Ba4Sr6PdPt (Pmmn), 2 + 2 superlattice / MACE-MPA-0 (machine-learned potential) / cell volume per atom: 49.9 Å³/atom
C14 SrMg2, (10-10)-oriented surface / r²SCAN / surface formation energy: 0.59 J m-2
nickel cobalt oxide (NiCo5O12) (#2) / HSE06 / computed band-gap energy: 2.13 eV
scandium indium aluminum nitride (ScIn2AlN4) (#10), Ge_Al center, 1 in every 4 substituted / r2SCAN+D3(BJ) (remark: doubtful: it includes the strain energy of another functional's geometry) / substitution energy E_sub: 3.74 eV
gallium plutonium chloride (GaPuCl5) (#15) / r2SCAN+rVV10 / electron band mass: 1.20 m0
hexagonal Pt2Ge(10-10) on tetragonal WSi2(001) / r2SCAN+rVV10 / work of separation W_sep: 3.71 J m-2 / shortest interatomic distance across the interface: 2.23 Å / V_CPD: 0.56 eV
Ag2HgSiTe3Se (#8) / r2SCAN+rVV10 / dNN(Si–Se): 2.25 Å / dNN(Si–Te): 2.54 Å / dNN(Ag–Se): 2.60 Å / dNN(Hg–Te): 2.79 Å
RuN2 (Pnnm), (010) surface, ending in N over Ru / r²SCAN / vacuum work function: 4.20 eV
Ti-Sn compound Ti3Sn (#221), shear strain of +2.25% between the [110] and [001] directions / HSE06 / computed band-gap energy: 0.00 eV
orthorhombic MgTi2O5(001) on rhombohedral YOF(0001) / r2SCAN+rVV10 / work of separation W_sep: 0.63 J m-2 / shortest interatomic distance across the interface: 1.96 Å / dipole-induced potential shift at the interface: -0.39 eV
KNaPo5 (#8) / r2SCAN+rVV10 / Po 6p PDOS at EF (states/eV/Po atom): 0.15
Hf-Zr-Co compound HfZr2Co9 (#166) / r2SCAN+DMFT at 600 K with a fixed double counting, paramagnetic, with an assumed rate for phonons (remark: with mostly assumed scattering) / ρ_DMFT(600 K): 80 micro-ohm cm
CaGeTe2 (#6), Al_Ge center, 1 in every 8 substituted / r²SCAN / unit-cell edge length a: 4.527 Å / b lattice parameter: 4.344 Å / c lattice constant: 6.356 Å / average distance from the dopant site to its 3 nearest neighbors: 2.738 Å / relative change in volume per atom: -0.078 %
Ba-Sr-Ga compound BaSr2Ga4 (#71) / r²SCAN / R(450 nm): 42 % / R(550 nm): 40 % / R(633 nm): 46 % / R(650 nm): 46 %
Y-Co-Sn compound Y2Co2Sn (#65) / r²SCAN / worst-axis ρ0λ: 55.8 ×10⁻¹⁶ Ω m²
RuSc on amorphous Al2O3 / r²SCAN (remark: a learned potential made the glass; this method failed a lab check: effective work function on HfO₂) / gate electrode EWF: 3.607 eV
Pt-Au-Zn compound PtAu3Zn8 (#69) / r²SCAN / R(450 nm): 73 % / R(550 nm): 77 % / R(633 nm): 79 % / R(650 nm): 79 %
strontium copper chloride (SrCuCl4) (#140) / SevenNet-0 (machine-learned potential) / cell volume per atom: 25.5 Å³/atom
RuBi4I2 (I4/m) / r2SCAN+rVV10 / rms atomic displacement of ruthenium per Cartesian direction at 0 K: 0.036 Å / rms atomic displacement of bismuth per Cartesian direction at 0 K: 0.037 Å / rms atomic displacement of iodine per Cartesian direction at 0 K: 0.053 Å
Hf-Ni-Al compound HfNiAl3 (#62) / r²SCAN / dNN(Ni–Al): 2.31 Å / dNN(Hf–Al): 2.88 Å
Pm-3m TiRu(110) on Pm-3m K3OI(110) / r2SCAN+rVV10 (remark: this method failed a lab check: work of separation) / work of separation W_sep: 0.51 J m-2
Ca-Mg-Zn compound CaMg3Zn3 (#176) / r²SCAN / formation enthalpy: -0.12 eV per atom
LaMn2O5 (Pbam) / r2SCAN+U shifted to the HSE06 gap / refractive index extrapolated to infinite wavelength: 2.25 / high-frequency relative permittivity: 5.06 / real part of the complex refractive index at 589 nm: 2.35 / double refraction at long wavelengths: 0.158 / refractive-index anisotropy at 589 nm: 0.178 / V-number: 16
rhombohedral Al2O3(01-12) on rhombohedral IrF3(01-12), lattice match 3 / r2SCAN+rVV10 / work of separation W_sep: 1.91 J m-2 / shortest interatomic distance across the interface: 1.71 Å / dipole-induced potential shift at the interface: -2.29 eV